Computed values

orthorhombic lithium strontium chloride LiSrCl3 (Pnma) was studied in r2SCAN meta-GGA, where its volume equals 22.7 Å³ per atom. ruthenium(0001) in contact with Ta-terminated tantalum nitride (10−12) (tungsten carbide type) was studied in r2SCAN+rVV10, where its work of separation equals 4.89 J/m², its work of adhesion (at most twice the metal's surface energy) equals 4.89 J/m², its contact angle equals 59.4 degrees and its spacing equals 1.76 Å. nickel monoaluminide (110) in contact with rock salt-structured potassium bromide (001) was studied in r2SCAN+rVV10 (remark: this method failed a lab check: a work of adhesion's change between two substrates), where its work of separation equals 0.28 J/m², its work of adhesion (at most twice the metal's surface energy) equals 0.28 J/m² and its contact angle equals 149 degrees. marcasite-type nickel diantimonide (110)/cubic iridium(110) was studied in r2SCAN+rVV10, where its work of separation equals 3.93 J/m², its shortest distance across equals 2.56 Å and its contact potential equals -0.360 eV. Within HSE06 hybrid DFT, the (F_i–C_O) defect complex in bixbyite In2O3 (remark: C_O–F_i(+3) can rearrange into a lower defect; C_O–F_i(+3) may not be converged; the host may rearrange around C_O(+4); F_i can rearrange into a lower defect) is found to have a binding energy (positive if they attract) (C_O(+4) + F_i(-1) → C_O–F_i(+3)) of 1.27 eV. monoclinic Fe-Co-Ni compound Fe2Co7Ni (C2/m) was studied in r2SCAN meta-GGA, where its site moments (Fe) equals 2.92 μB and its site moments (Ni) equals 0.80 μB. Within r2SCAN+rVV10, cubic MgAg(100)/orthorhombic copper germanium telluride (010) is found to have a work of separation of 1.10 J/m², a shortest distance across of 2.66 Å and a contact potential of -1.20 eV. Within GGA-PBEsol, the point defect Sr_Ba in K2NiF4-type SnBa2O4 (site fraction 1/10) is found to have a substitution energy of 0.06 eV. monoclinic Ra2CmF8 (C2/m) was studied in HSE06 hybrid DFT, where its calculated least direct gap equals 2.14 eV and its calculated band gap with spin-orbit coupling equals 1.97 eV. MgHfH4 (R-3m) was studied in r2SCAN meta-GGA, where its density equals 5.90 g/cm³, its energy above competing phases equals 33 meV/atom, its cohesive energy equals 3.31 eV/atom and its states at Fermi level equals 0.08 per eV per atom. La2ZnHfO6 (R-3) was studied in PBEsol+U, where its electron effective mass equals 1.93 electron masses. cubic magnesium zinc sulfide Mg3ZnS4 (P-43m) was studied in HSE06 hybrid DFT, where its formation energy equals -1.39 eV per atom.